HSE06 hybrid DFT run on m-zirconia, pair made of a substitutional chlorine impurity at the oxygen site and a substitutional nitrogen impurity at the oxygen site (remark: Cl_O–N_O(+6) may not be converged) finished: binding energy (positive if bound) for (Cl_O–N_O)[6+] formed from Cl_O[+] + N_O[5+] = 0.05 eV
HSE06 hybrid DFT run on CaF2 (space group Fm-3m), O on F's site next to interstitial F (remark: O_F–F_i(-2) is lower with its parts further apart) finished: binding energy (positive if bound) for n-type limit, E_F = E_c = -0.43 eV